DFT results

formula & symmetry & system & functional & remark & result \\
\hline
CaMoO4 & I4_1/amd, tetragonal & (101)-oriented surface, outermost layer O, subsurface Mo, O and 2 O, from the bulk band edges & r2SCAN meta-GGA & - & surface electron affinity 5.4 eV \\
AgAlP2S6 & C2, monoclinic & - & r2SCAN+rVV10 & - & isochoric specific heat at 298 K 0.544 J/(g K) \\
YbAu2 & I4/mmm & - & r2SCAN meta-GGA & - & electrons per atom (filled shells, Yb 5d) 2.2; band centre from the Fermi level (filled shells, Yb 5d) -3.31 eV; electrons per atom (filled shells, Yb 4f) 13.6; band centre from the Fermi level (filled shells, Yb 4f) -0.69 eV; electrons per atom (filled shells, Au 5d) 9.7; band centre from the Fermi level (filled shells, Au 5d) -4.51 eV \\
ordered FeTe0.5Se0.5 & P4mm, tetragonal & - & r2SCAN+rVV10 & - & nearest neighbours (Fe–Se) 2.43 Å; nearest neighbours (Fe–Te) 2.65 Å \\
Hf2WO4(PO4)2 & Pbcn, orthorhombic & - & r2SCAN meta-GGA & - & field gradient Vzz (Hf) -11.6 ×10²¹ V/m²; field gradient's asymmetry (Hf) 0.27; quadrupole coupling size (Hf) 947 MHz; highest NQR line (Hf) 202 MHz; field gradient Vzz (W) 3.86 ×10²¹ V/m²; field gradient's asymmetry (W) 0.40 \\
BaLaCuS3 & Pnma, orthorhombic & (101)-oriented surface & r2SCAN+rVV10 & - & surface energy 0.7 J/m2 \\
Hf3N4 & C2/m & interstitial Hf & HSE06 hybrid DFT & further charges may be stable & transition level above valence band (+1/0) 1.89 eV; transition level below conduction band (+1/0) 0.00 eV \\
C12H10CuN12 & P-1, triclinic & - & HSE06 hybrid DFT & - & sizes of the largest moments within atomic spheres (Cu) 0.74 μB \\
ordered K0.75Na0.25TlBr2 & R-3m, rhombohedral & - & r2SCAN+rVV10 & - & electron mass (in the ab plane) 0.39 m_e; electron mass (along c) 0.64 m_e \\
Al(NH3)2F3 & C2/m, monoclinic & - & r2SCAN+rVV10 & - & hole mass (at 3° from the normal to the bc plane) 0.72 m_e; hole mass (at 3° from c) 3.0 m_e; hole mass (along b) 3.1 m_e \\
Ba2TaN3 & C2/c & - & DFT (PBEsol) & - & energy of formation -1.2 eV/atom \\
Ta3V2W & Cmmm & - & r2SCAN meta-GGA & - & states at Fermi level with spin-orbit coupling 0.88 per eV per atom; cohesive energy with spin-orbit coupling 6.61 eV/atom \\
Mn4NiPt5 & Pmmm & - & r2SCAN meta-GGA & - & electrons per atom (filled shells, Mn 3d) 5.5; band centre from the Fermi level (filled shells, Mn 3d) -3.29 eV; electrons per atom (filled shells, Ni 3d) 8.7; band centre from the Fermi level (filled shells, Ni 3d) -1.89 eV; electrons per atom (filled shells, Pt 5d) 9.1; band centre from the Fermi level (filled shells, Pt 5d) -3.63 eV \\
CuCdGaS3 & Cm & - & HSE06+D3 & - & bulk modulus in HSE06 79 GPa; shear modulus in HSE06 27 GPa; Young's modulus in HSE06 73 GPa; mean sound speed 2.702 km/s; shear modulus of the softest plane and direction 14.4 GPa \\
BaIrPtO6 & P312, trigonal & - & OFR2 & - & volume 15 Å³/atom \\
F as an interstitial at the interface of NiGe(001) on Ge(001) & - & 1.03×10¹⁴ per cm² & r2SCAN meta-GGA & another sort of site lies lower; the Fermi level reaches a band edge; an idealized interface; this method failed its lab check & electron barrier 0.39 eV; hole barrier -0.04 eV \\